{"compound": "Sr₂NiRhO₆", "space_group": "Fm3̄m", "method": "r²SCAN+U", "Curie–Weiss temperature [K]": 199}
{"compound": "C₁₈H₂₆CuN₄O₄", "space_group": "P1̄", "method": "r²SCAN+rVV10", "Curie–Weiss temperature [K]": -0.41}
{"compound": "Cu₃Zn(OH)₆Cl₂", "space_group": "R3̄m", "method": "r²SCAN+U", "Curie–Weiss temperature [K]": -102, "measured": "Curie-Weiss temperature = -300 K (herbertsmithite, approximate value)"}
{"compound": "MgNiRh₁₄", "space_group": "P4/mmm", "method": "DFT-r2SCAN", "Curie–Weiss temperature [K]": 129}
{"compound": "cubic Cr₃B₇O₁₃Br boracite", "method": "r²SCAN+U", "Curie–Weiss temperature [K]": -56}
{"compound": "SrNbF6", "space_group": "C2", "method": "DFT-r2SCAN", "Curie–Weiss temperature [K]": -0.13}
{"compound": "Cs₂KPd₃F₁₂", "space_group": "C2", "method": "DFT-r2SCAN", "Curie–Weiss temperature [K]": -475}
{"compound": "BaMnSiSe₄", "space_group": "P2₁/m", "method": "r²SCAN+rVV10", "Curie–Weiss temperature [K]": -57}
{"compound": "C₁₈H₁₀Cl₈CuF₄N₂S₂", "space_group": "P1̄", "method": "r²SCAN+rVV10", "Curie–Weiss temperature [K]": -1.0}
{"compound": "Sr3NiPtO6", "space_group": "R-3c", "method": "r²SCAN+U", "Curie–Weiss temperature [K]": -3.9}
{"compound": "LiBiMnF₆", "space_group": "P3̄1c", "method": "r²SCAN+U", "Curie–Weiss temperature [K]": -1.2}
{"compound": "TiBrCl", "space_group": "Pmn2₁", "method": "r²SCAN+U+rVV10", "Curie–Weiss temperature [K]": -140}
{"compound": "K₂AgFeCl₆", "space_group": "P2₁/c", "method": "r²SCAN+U+rVV10", "Curie–Weiss temperature [K]": -167}
{"compound": "MnPtHfO6", "space_group": "P42nm", "method": "r²SCAN+U", "Curie–Weiss temperature [K]": -48}